Simulation summary

revTPSS gives B1 YAs a ρ_calc of 5.59 g/cc and a density of states at the Fermi energy of 0.11 per eV per atom. Experimentally, it has a density of 5.59 g/cm³ (298 K). r2SCAN meta-GGA predicts that melt-quenched amorphous Fe-B-Nb-Co (12 at.% B, 12 at.% Nb and 8 at.% Co, balance Fe) (remark: a learned potential made the glass) has a volumetric mass density of 7.757 g/cc, a mean coordination number ⟨r⟩ of 12.365, an average bond length d_avg of 2.567 Å and a formation energy per atom of 0.066 eV/atom. r2SCAN meta-GGA gives Ni3Ga (Fm-3m) a ρ_calc of 9.204 g/cc, a mean nearest-neighbour (NN) spacing of 2.433 Å, a cell length a of 5.619 Å and an average distance from the Ni site to its 8 nearest neighbors of 2.433 Å. r2SCAN meta-GGA gives tetragonal La2PdPt3Al4 (P-4m2) (remark: elastically unstable) a ρ_calc of 9.16 g/cc. r2SCAN meta-GGA predicts that rhombohedral PtCoPb2O6 (R-3) has a ρ_calc of 10.41 g/cc, a mean nearest-neighbour (NN) spacing of 2.080 Å, a cell length a of 5.621 Å, a c-axis lattice parameter of 13.37 Å and an average distance from the Co site to its 6 nearest neighbors of 2.030 Å. r2SCAN meta-GGA predicts that ScGeBO5 (P21/c) has a ρ_calc of 4.20 g/cc, an energy above the convex hull of competing phases of 56 meV/atom and a cohesive energy E_c of 6.21 eV/atom. r2SCAN+rVV10 gives triclinic RbGaGe4Se10 (P-1) a ρ_calc of 4.19 g/cc, an energy above the convex hull of competing phases of 31 meV/atom and a cohesive energy E_c of 3.44 eV/atom. r2SCAN meta-GGA gives VO (P-62m) a ρ_calc of 5.702 g/cc, a mean nearest-neighbour (NN) spacing of 1.952 Å and a mean first-shell distance at the V site of 2.040 Å. Measurements on VO (rock-salt, Fm-3m) find a density of 5.758 g/cm³ (287 K). r2SCAN+rVV10 gives glassy hafnium strontium lanthanum barium oxide (Hf0.48Sr0.22La0.2Ba0.1O1.58) (remark: a learned potential made the glass) a density d of 7.09 g/cc. r2SCAN meta-GGA gives orthorhombic HfAl3Si (Cmcm) (treated as non-magnetic) a ρ_calc of 5.84 g/cc, a cohesive energy E_c of 4.61 eV/atom and a density of states at the Fermi energy of 0.273 per eV per atom. r2SCAN meta-GGA predicts that trigonal Co2Ir (P-3m1) has a ρ_calc of 14.05 g/cc, a cohesive energy E_c of 5.44 eV/atom and a density of states at the Fermi energy of 0.90 per eV per atom. r2SCAN meta-GGA gives monoclinic Bi4MgO9 (P2/c) a ρ_calc of 8.38 g/cc, an energy above the convex hull of competing phases of 68 meV/atom and a cohesive energy E_c of 3.90 eV/atom. r2SCAN meta-GGA predicts that orthorhombic ErNiO3 (Pnma) has a ρ_calc of 8.84 g/cc and an energy above the convex hull of competing phases of -50 meV/atom. r2SCAN meta-GGA predicts that triclinic ordered Hf0.25Zr0.75O2 (P-1) has a ρ_calc of 6.84 g/cc, an energy above the convex hull of competing phases of 0 meV/atom and a cohesive energy E_c of 7.60 eV/atom. GGA-PBEsol predicts that tetragonal Au (I4/mmm) has a ρ_calc of 19.06 g/cc, a mean nearest-neighbour (NN) spacing of 2.834 Å, a cell length a of 3.453 Å, a c-axis lattice parameter of 2.878 Å and an average distance from the Au site to its 12 nearest neighbors of 2.945 Å. Experimentally, Au (Fm-3m) has a density of 19.3 g/cm³ (pure). r2SCAN meta-GGA predicts that cubic GeO (P213) has a ρ_calc of 5.109 g/cc, a mean nearest-neighbour (NN) spacing of 1.968 Å, a cell length a of 4.866 Å and an average distance from the Ge site to its 3 nearest neighbors of 1.968 Å. r2SCAN meta-GGA predicts that orthorhombic NbVO5 (Pnma) has a ρ_calc of 3.22 g/cc, an energy above the convex hull of competing phases of -35 meV/atom and a cohesive energy E_c of 6.33 eV/atom. r2SCAN meta-GGA predicts that trigonal In2B2AsP3 (P3m1) has a ρ_calc of 4.719 g/cc, a mean nearest-neighbour (NN) spacing of 2.125 Å, a cell length a of 3.113 Å, a c-axis lattice parameter of 17.57 Å and an average distance from the B site to its 4 nearest neighbors of 1.939 Å. r2SCAN meta-GGA gives orthorhombic BaAg2Te2 (Pnma) a ρ_calc of 6.65 g/cc, an energy above the convex hull of competing phases of -20 meV/atom and a cohesive energy E_c of 3.39 eV/atom. r2SCAN+rVV10 gives MgInGaSe4 (I-4) a ρ_calc of 4.72 g/cc, an energy above the convex hull of competing phases of 3 meV/atom and a cohesive energy E_c of 3.52 eV/atom. r2SCAN+rVV10 gives rhombohedral AlSiS3 (R-3) a ρ_calc of 2.61 g/cc, an energy above the convex hull of competing phases of 40 meV/atom and a cohesive energy E_c of 4.48 eV/atom. HSE06 hybrid DFT gives K3SeH (Pm-3m) a ρ_calc of 2.372 g/cc, a mean nearest-neighbour (NN) spacing of 2.799 Å, a cell length a of 5.169 Å and an average distance from the K site to its 2 nearest neighbors of 2.584 Å. r2SCAN meta-GGA gives hexagonal Sc2WN4 (P-6m2) a ρ_calc of 7.32 g/cc, a cohesive energy E_c of 6.11 eV/atom and a density of states at the Fermi energy of 0.13 per eV per atom. r2SCAN+U gives Sr2NiUO6 (P21/c) a ρ_calc of 6.92 g/cc and an energy above the convex hull of competing phases of 21 meV/atom.